Simulation summary

* Ce₄PaS₁₀ (I4/m): r2SCAN cell volume V (30 atoms) 705.9 Å³, volume per atom 23.53 Å³
* KBiS2 (R-3m): TPSS cell volume V (hexagonal axes, Z = 3) 332.8 Å³
* La₄Si₂Bi (I4/mmm): r2SCAN cell volume V (14 atoms) 496.9 Å³
* Sr₆AsN (C2/m): PBEsol cell volume V 608.6 Å³, number of formula units Z 2
* Nb2RuPt (P4/mmm): rev-vdW-DF2 cell volume V (4 atoms) 63.90 Å³
* K2Sc(CO3)(PO4) (P21/m): r2SCAN cell volume V (Z = 2) 376.1 Å³, volume per atom 15.67 Å³
* Ba₅PdInPb (Fmmm): r2SCAN cell volume V (Z = 8) 2662 Å³
* MgLa₂FeS₆ (R-3): PBEsol cell volume V (hexagonal axes, Z = 3) 588.4 Å³
* Y₄Cu₂AuSb₈ (I-42m): r²SCAN+rVV10 cell volume V 723.9 Å³, number of atoms in the cell 30, volume per atom 24.13 Å³
* V₄Mo₂MnFe (Pmm2): r2SCAN cell volume V 103.8 Å³, number of formula units Z 1, volume per atom 12.98 Å³
* LaMgAl₂ (Cmmm): r2SCAN cell volume V (Z = 4) 395.5 Å³, volume per atom 24.72 Å³
* Ti₂TaVSi₈ (C222): PET-MAD-S 1.6 (machine-learned potential) cell volume V 326.2 Å³, number of atoms in the cell 24
* HfZrTi₂O₈ (Pmm2): r²SCAN+D3(BJ)-ATM cell volume V (12 atoms) 152.7 Å³
* In₃GaTeSe₃ (Cm): PBE+D3(BJ) cell volume V 473.0 Å³, number of formula units Z 2
* Ruddlesden-Popper Ba₂ZrO₄ (I4/mmm): PBEsol cell volume V 234.9 Å³, number of atoms in the cell 14, volume per atom 16.78 Å³
* Zn₂LaS₃ (P-3m1): PBEsol cell volume V 112.0 Å³, number of formula units Z 1
* In₂Ga₃AuAs₆ (P3m1): PET-OMAD-S (machine-learned potential) cell volume V (Z = 1) 296.5 Å³
* Zr₄C₂O (C2/m): r²SCAN+rVV10 cell volume V 202.0 Å³, number of atoms in the cell 14
* Cu₂SnBr₆ (C2/m): r²SCAN+rVV10 cell volume V (18 atoms) 504.9 Å³
* ZnCd₃Se₄ (P-43m): PBE cell volume V 223.7 Å³, number of formula units Z 1, volume per atom 27.96 Å³
* TiCu₃Si₃ (Cmcm): r2SCAN cell volume V (28 atoms) 356.4 Å³, volume per atom 12.73 Å³
* Ba₂CuTeO₆ (C2/m): RPBE (remark: it relaxed far from the starting structure) cell volume V (Z = 4) 640.8 Å³
* SnO₂ (Pbca): rigid-ion Morse (force field) cell volume V (24 atoms) 298.4 Å³
* RbNa3Ag2Bi2 (Pm): r²SCAN+rVV10 cell volume V 240.2 Å³, number of atoms in the cell 8, volume per atom 30.02 Å³
* Ba₂Mn₃As₂O₂ (I-4m2): r2SCAN cell volume V 353.4 Å³, number of atoms in the cell 18
* YAlSi (Cmcm): PET-OMAD-S (machine-learned potential) cell volume V (12 atoms) 229.4 Å³
* Pb₂ZnHgTe₄ (P2/m): r2SCAN cell volume V 241.3 Å³, number of atoms in the cell 8
* FeCo₂Pd (P2/m): SevenNet-l3i5 (machine-learned potential) cell volume V 50.23 Å³, number of atoms in the cell 4, volume per atom 12.56 Å³
* Zr₅AlSn₃ (P6₃/mcm): PBE cell volume V (Z = 2) 390.1 Å³, volume per atom 21.67 Å³
* TiNbW2N4 (Amm2): SG4 cell volume V 159.9 Å³, number of formula units Z 2, volume per atom 9.991 Å³
* LiFeI₄ (I-4): r2SCAN cell volume V (12 atoms) 483.0 Å³
* V₃MnAs₂ (Pm): PBE cell volume V (18 atoms) 256.7 Å³